Calculations on Ti₃GeO (Cmcm) (spin-orbit: if heavy) with r2SCAN yield an intrinsic (phonon-limited) resistivity along the easy transport direction at room temperature of 37.33 μΩ·cm, a resistivity anisotropy ρ_max/ρ_min of 2.28, a ρph(77 K) from Ziman's formula (r2SCAN, with any SOC correction) of 4.37 μΩ·cm, a r2SCAN phonon-limited temperature coefficient of resistivity α at room temperature with any correction for spin-orbit coupling of 0.411 % per K, an electron transport relaxation time τtr at room temperature (Drude model, r2SCAN, incl. any SOC correction) of 12.0 fs and an unscreened free-carrier plasma energy (r2SCAN meta-GGA, any SOC correction included) of 2.92 eV.
Calculations on Ag₄Zn₅Al (P4/mmm) with r2SCAN yield a volume per atom of 15.5 Å³ per atom.